DFT results

At the DFT-r2SCAN level, Ta₂V₃Si (P6₃/mmc, #194) shows a volume of the unit cell (12 atoms) of 175.2 Å³.
According to DFT-r2SCAN, Ba₄Ag₂SiSe (P4/mmm, #123) has a cell volume V (8 atoms) of 261.6 Å³ and a volume per atom of 32.70 Å³.
At the DFT-PBEsol level, Ag₂Si₄Bi₅As (P1, #1) shows a conventional cell volume (Z = 1) of 348.0 Å³.
At the optB88-vdW level, Sb2Te3 (P-3m1) shows a unit cell volume of 175.1 Å³ and a number of atoms in the cell of 5.
At the r2SCAN+rVV10 level, Ag8TiS6 (Pna21) shows a volume of the unit cell of 1179 Å³ and a number of atoms in the cell of 60.
At the DFT-r2SCAN level, Li₂MgSnS₄ (I4̄, #82) shows a volume of the unit cell of 356.5 Å³ and a number of atoms in the cell of 16.
At the r2SCAN+U level, NaV(AsO₄)(CO₃) (P2₁, #4) shows a volume of the conventional unit cell (22 atoms) of 304.7 Å³ and a volume per atom of 13.85 Å³.
At the GFN1-xTB (tight binding) level, W₄S₇Te (P3m1, #156) shows a unit cell volume of 207.1 Å³, a number of formula units Z of 1 and a volume per atom of 17.26 Å³.
At the r2SCAN+rVV10 level, HfZrO4 (P-1) shows a unit cell volume of 138.4 Å³ and a number of atoms in the cell of 12.
According to r2SCAN+rVV10, Fe₂Au₅As₃ (P2₁/c, #14) has a volume of the conventional unit cell of 1304 Å³, a number of atoms in the cell of 80 and a volume per atom of 16.30 Å³.
At the vdW-DF level, Zr₄O₂SbS (P6̄m2, #187) shows a cell volume of 137.4 Å³ and a number of atoms in the cell of 8.
At the DFT-PBEsol level, wurtzite indium nitride shows a volume of the unit cell of 61.59 Å³ and a number of formula units Z of 2.
According to DFT-r2SCAN, SrHgO2 (R-3m) has a cell volume (hexagonal axes) of 244.9 Å³, a number of formula units Z of 3 and a volume per atom of 20.41 Å³.
At the MS-PBEl level, NbNi (P4/nmm, #129) shows a unit-cell volume of 57.22 Å³ and a number of formula units Z of 2.
At the DFT-PBEsol level, Mn8Sn (I4/mmm) shows a volume of the unit cell (18 atoms) of 205.8 Å³.
According to DFT-r2SCAN, cubic zinc selenide has a unit-cell volume (8 atoms) of 180.8 Å³.
According to PET-OMat-S (machine-learned potential), rock-salt LiBr (Fm-3m) has a volume of the conventional unit cell (Z = 4) of 167.1 Å³.
According to DFT-PBE, InGa₂AlP₄ (Pm, #6) has a conventional cell volume of 177.2 Å³ and a number of formula units Z of 1.
At the DFT-r2SCAN level, PbSi₇C₃Ge₅ (R3m, #160) shows a cell volume (hexagonal axes) of 868.4 Å³ and a number of atoms in the cell of 48.
According to DFT-r2SCAN, T′-La₂PdO₄ (I4/mmm, #139) has a conventional cell volume of 209.2 Å³ and a number of atoms in the cell of 14.
According to r2SCAN+rVV10, C₃₂H₁₈F₂₀O₆U (P1̄, #2) has a volume of the unit cell (Z = 1) of 816.2 Å³.
At the DFT-r2SCAN level, Fe3Ru4Ge (Im-3m) shows a unit cell volume (16 atoms) of 209.3 Å³.
At the DFT-r2SCAN level, Y₄PdPSe₂ (P2/m, #10) shows a unit cell volume of 191.0 Å³ and a number of formula units Z of 1.
At the DFT (LDA) level, germanium monosulfide (Cmcm, #63) shows a unit cell volume (Z = 4) of 148.2 Å³ and a volume per atom of 18.52 Å³.